{"compound": "glassy Se46Ge25Ga19Te10", "method": "r2SCAN+rVV10", "remark": "a learned potential made the glass", "vibrational specific heat (harmonic, T = 100 K) [kJ/(kg K)]": 0.218, "vibrational specific heat (harmonic, T = 150 K) [kJ/(kg K)]": 0.260, "vibrational specific heat (harmonic, T = 200 K) [kJ/(kg K)]": 0.279, "vibrational specific heat (harmonic, T = 250 K) [kJ/(kg K)]": 0.289, "vibrational specific heat (harmonic, T = 300 K) [kJ/(kg K)]": 0.295, "vibrational specific heat (harmonic, T = 400 K) [kJ/(kg K)]": 0.301}
{"compound": "ScZrAl2", "space_group": "Pmmm", "method": "r²SCAN", "unscreened Drude ħω_p [eV]": 3.63, "lowest plasmon energy [eV]": 15.26, "fraction of incident sunlight absorbed by an opaque specimen [%]": 44, "visible transmittance T_vis at a film thickness of 10 nm [%]": 26, "hyperbolic window width [eV]": 0.00, "mean interband ε″ (800–2500 nm)": 32}
{"compound": "ScInSe3", "space_group": "Cmc21, orthorhombic", "method": "r²SCAN", "Kurtz–Perry effective second-harmonic generation coefficient dKP [pm/V]": 12.7, "maximum second-order NLO coefficient d for co-polarized fundamental and SH waves [pm/V]": 20.7, "Miller's delta [pm/V]": 0.035}
{"compound": "La2PtIn8", "space_group": "P4/mmm", "method": "r²SCAN", "unscreened Drude ħω_p [eV]": 4.49, "lowest principal unscreened plasma frequency [eV]": 3.20, "lowest plasmon energy [eV]": 11.84, "Q_LSP (−ε′/ε″) at 633 nm": 0.41, "fraction of incident sunlight absorbed by an opaque specimen [%]": 32, "visible transmittance T_vis at a film thickness of 10 nm [%]": 19}
{"compound": "strontium zinc oxysulfide (SrZnOS)", "space_group": "Cmc21, orthorhombic", "method": "r²SCAN", "bulk modulus [GPa]": 66}
{"compound": "CaPt3Ga2", "space_group": "P6/mmm, hexagonal", "method": "r²SCAN", "absorptive part of the interband relative permittivity at 3 eV": 5.3, "absorptive part of the interband relative permittivity at 5 eV": 5.3}
{"compound": "thorium monoarsenide (ThAs)", "space_group": "Fm-3m, cubic", "system": "(110) surface, outermost layer ThAs, subsurface ThAs", "method": "r2SCAN+rVV10", "Δz of surface Th (positive away from the slab center) [angstrom]": -0.21, "Δz of surface As (positive away from the slab center) [angstrom]": 0.05}
{"compound": "Ta6NbIr", "space_group": "Cmmm, orthorhombic", "method": "r²SCAN", "real part ε1 of the complex permittivity for 633 nm light": -6.1, "ε″(633 nm)": 24}
{"compound": "Ti6NiRh", "space_group": "I4/mmm", "method": "r²SCAN", "real part ε1 of the complex permittivity for 633 nm light": -3.2, "ε″(633 nm)": 19}
{"compound": "Ti2ZnN MAX phase", "method": "AM05", "density of states within about 0.2 eV of the Fermi energy [states/eV per atom]": 0.546}
{"compound": "MnZn2", "space_group": "P-62m, hexagonal", "method": "r²SCAN", "ρλ product along the least favorable axis [×10⁻¹⁶ Ω m²]": 19.5}
{"compound": "MoRh6Zn", "space_group": "P4/mmm, tetragonal", "method": "r²SCAN", "modulus of elasticity in shear [GPa]": 127, "Young's modulus E [GPa]": 326, "Poisson ratio (ν)": 0.29, "D_calc [g cm⁻³]": 11.7, "bulk modulus of elasticity [GPa]": 256, "Ranganathan–Ostoja-Starzewski anisotropy index": 0.46}
{"compound": "monocalcium aluminate (CaAl2O4)", "space_group": "P21/m, monoclinic", "system": "(102) surface", "method": "r²SCAN", "surface energy per unit area [J m⁻²]": 1.3}
{"compound": "orthorhombic inverse perovskite Ca3SiO", "space_group": "Pnma, orthorhombic", "system": "hydrogen interstitial, under the most favorable growth conditions for the defect", "method": "r2SCAN with HSE06 band edges", "remark": "further charges may be stable", "formation energy (EF = Eg/2) [eV]": 1.02}
{"compound": "BaCaCr2O8", "space_group": "P-3m1, trigonal", "method": "r²SCAN", "abs(CQ) for Ca [MHz]": 3.38, "position of the highest-frequency peak in the calcium NQR spectrum [MHz]": 0.724, "Cr-site Vzz [×10²¹ V/m²]": 1.04, "ηQ(Cr)": 0.00, "abs(CQ) for Cr [MHz]": 3.76, "position of the highest-frequency peak in the chromium NQR spectrum [MHz]": 1.88}
{"compound": "NaCa4(BO3)3", "space_group": "Ama2, orthorhombic", "method": "r2SCAN with spin–orbit coupling", "valence-band spin splitting Δv [meV]": 0.00, "energy separation of the spin-split conduction bands [meV]": 0.00}